amorphous Si0.8La0.2O1.9 on GaN by r²SCAN with hybrid band edges (remark: a learned potential made the glass) → hole injection barrier 1.656 eV
a-Hf$_{0.9}$Pr$_{0.1}$O$_{1.95}$/GaN heterojunction by r²SCAN with hybrid band edges (remark: a learned potential made the glass; 4f levels left out) → hole injection barrier 1.007 eV
Ba$_{3}$Lu/a-Al$_{2}$O$_{3}$ interface by r²SCAN with HSE06 band edges (remark: a learned potential made the glass; doubtful) → φ$_{Bp}$ 5.097 eV
a-Ho$_{0.7}$Al$_{0.3}$O$_{1.5}$/GaN heterojunction by r²SCAN with hybrid band edges (remark: a learned potential made the glass; 4f levels left out) → hole injection barrier 1.341 eV
crystalline CrPd/a-HfO$_{2}$ interface, with 7 O/nm² at the interface by r²SCAN with HSE06 band edges (remark: a learned potential made the glass; doubtful) → φ$_{Bp}$ 2.694 eV
largely disordered Ba$_{3}$Nb/a-HfO$_{2}$ interface, with 4.5 O/nm² at the interface by r²SCAN with HSE06 band edges (remark: a learned potential made the glass; doubtful) → φ$_{Bp}$ 4.734 eV
monolayer Bi2Te3 on Sc(0001) by r²SCAN+rVV10 with HSE06 band edges (remark: the sheet didn't stay whole; this method failed a lab check: a barrier's change between two contacts, against spectra) → φ$_{Bp}$ 1.26 eV
crystalline Ni$_{3}$Rh/a-HfO$_{2}$ interface, with 7 O/nm² at the interface by r²SCAN with HSE06 band edges (remark: a learned potential made the glass; doubtful) → φ$_{Bp}$ 2.366 eV
crystalline Zr3ScC4 on amorphous HfO2 with 7 O/nm² between them by r²SCAN with HSE06 band edges (remark: a learned potential made the glass; doubtful) → φ$_{Bp}$ 3.876 eV
Sn$_{3}$Re/a-ZrO$_{2}$ interface by r²SCAN with HSE06 band edges (remark: a learned potential made the glass; doubtful) → φ$_{Bp}$ 3.614 eV
a-Ga$_{0.6}$Zr$_{0.4}$O$_{1.7}$/GaN heterojunction by r²SCAN with hybrid band edges (remark: a learned potential made the glass) → hole injection barrier 1.015 eV
largely disordered LaTi/a-Al$_{2}$O$_{3}$ interface by r²SCAN with HSE06 band edges (remark: a learned potential made the glass; doubtful) → φ$_{Bp}$ 4.97 eV
Mo$_{3}$Ca/a-Al$_{2}$O$_{3}$ interface by r²SCAN with HSE06 band edges (remark: a learned potential made the glass; doubtful) → φ$_{Bp}$ 5.045 eV